Computed values

CaY2PdO6 in P2_1/c by r²SCAN → shear modulus μ 62.7 GPa, Young's modulus 165 GPa, lateral contraction ratio ν 0.31, mass density 5.56 g/cm3, hydrostatic bulk modulus 143 GPa, universal anisotropy 0.59
LaY5Al4 in P4/mmm by r²SCAN → shear modulus μ 33.2 GPa, Young's modulus 81.7 GPa, lateral contraction ratio ν 0.23, mass density 4.43 g/cm3, hydrostatic bulk modulus 50.7 GPa, universal anisotropy 1.9
ordered MnSb0.25As0.75 in P-6m2 by r²SCAN → shear modulus μ 38.1 GPa, Young's modulus 95.0 GPa, lateral contraction ratio ν 0.25, mass density 6.36 g/cm3, hydrostatic bulk modulus 62.1 GPa, universal anisotropy 0.40
Mg4RuPtGe2 in P-6m2 by r²SCAN → shear modulus μ 57.6 GPa, Young's modulus 145 GPa, lateral contraction ratio ν 0.26, mass density 6.36 g/cm3, hydrostatic bulk modulus 93.2 GPa, universal anisotropy 0.30
MoSiO5 in P4/n by r²SCAN+rVV10 → shear modulus μ 51 GPa, Young's modulus 115 GPa
Ti6Fe7Al16 in Fm-3m by r²SCAN → shear modulus μ 83.9 GPa, Young's modulus 205 GPa, lateral contraction ratio ν 0.22, mass density 4.42 g/cm3, hydrostatic bulk modulus 122 GPa, universal anisotropy 0.79
ordered Sn0.5Ge0.5O2 in Cmmm by GGA-PBEsol → shear modulus μ 105 GPa, Young's modulus 270 GPa
Ti3O2 in R-3c by r²SCAN → shear modulus μ 120 GPa, Young's modulus 304 GPa
Sc2SiSe in R-3m by r²SCAN+rVV10 → shear modulus μ 49 GPa, Young's modulus 123 GPa
Ca2CrTaO6 in P21/c by r²SCAN+U → shear modulus μ 106 GPa, Young's modulus 268 GPa, lateral contraction ratio ν 0.26, mass density 5.92 g/cm3, hydrostatic bulk modulus 185 GPa, universal anisotropy 0.10
Sr2Pd3Ga4Al in P-4m2 by r²SCAN → shear modulus μ 22.5 GPa, Young's modulus 61.8 GPa, lateral contraction ratio ν 0.37, mass density 6.60 g/cm3, hydrostatic bulk modulus 79.3 GPa, universal anisotropy 0.93
Sr2Pd2Sb in C2/c by r²SCAN+rVV10 → shear modulus μ 26.8 GPa, Young's modulus 70.6 GPa, lateral contraction ratio ν 0.32, mass density 6.86 g/cm3, hydrostatic bulk modulus 63.8 GPa, universal anisotropy 0.18
BaSr4Fe5O15 in P4/mmm by r²SCAN+U → shear modulus μ 100 GPa, Young's modulus 250 GPa, lateral contraction ratio ν 0.24, mass density 5.76 g/cm3, hydrostatic bulk modulus 161 GPa, universal anisotropy 0.08
Rh3Pt in Pm-3m by r²SCAN → shear modulus μ 142 GPa, Young's modulus 364 GPa, lateral contraction ratio ν 0.28, mass density 14.8 g/cm3, hydrostatic bulk modulus 281 GPa, universal anisotropy 0.24
Ni6RhPd in P4/mmm by r²SCAN → shear modulus μ 99.7 GPa, Young's modulus 259 GPa, lateral contraction ratio ν 0.30, mass density 10 g/cm3, hydrostatic bulk modulus 213 GPa, universal anisotropy 0.67
YbSi2 in I41/amd by r²SCAN → shear modulus μ 41.9 GPa, Young's modulus 105 GPa, lateral contraction ratio ν 0.25, mass density 6.75 g/cm3, hydrostatic bulk modulus 62.0 GPa, universal anisotropy 0.73; vs lab value: YbSi2 (phase not stated): density = 7.54 g/cm³ (X-ray density)
BaPrMn2O5 in P4/mmm by r²SCAN+U → shear modulus μ 73.2 GPa, Young's modulus 185 GPa, lateral contraction ratio ν 0.26, mass density 6.30 g/cm3, hydrostatic bulk modulus 125 GPa, universal anisotropy 0.46
K3Hg11 in Immm by r²SCAN → shear modulus μ 4.1 GPa, Young's modulus 11.3 GPa, lateral contraction ratio ν 0.39, mass density 9.36 g/cm3, hydrostatic bulk modulus 16.7 GPa, universal anisotropy 2.8; vs lab value: density = 10.13 g/cm³ (α-La3Al11 type, X-ray density from lattice parameters)
Pd2Te3 in P-3m1 by r²SCAN+rVV10 → shear modulus μ 28.3 GPa, Young's modulus 75.5 GPa, lateral contraction ratio ν 0.34, mass density 8.52 g/cm3, hydrostatic bulk modulus 74.6 GPa, universal anisotropy 0.65
double perovskite Ba2MnMoO6 by r²SCAN → shear modulus μ 67 GPa, Young's modulus 173 GPa
MgCu2Ga3 in Immm by r²SCAN → shear modulus μ 36 GPa, Young's modulus 96 GPa
Li4Ca2MgSi2N6 in C2/m by r²SCAN → shear modulus μ 90.2 GPa, Young's modulus 212 GPa, lateral contraction ratio ν 0.18, mass density 2.82 g/cm3, hydrostatic bulk modulus 104 GPa, universal anisotropy 0.61
NaAlMo2O8 in C2/c by r²SCAN → shear modulus μ 23.6 GPa, Young's modulus 60.3 GPa, lateral contraction ratio ν 0.27, mass density 3.66 g/cm3, hydrostatic bulk modulus 38.3 GPa, universal anisotropy 2.0; vs lab value: density = 3.638 g/cm³ (monoclinic, theoretical density from crystal structure)
Mn5Co6Ge in P-3m1 by r²SCAN → shear modulus μ 121 GPa, Young's modulus 304 GPa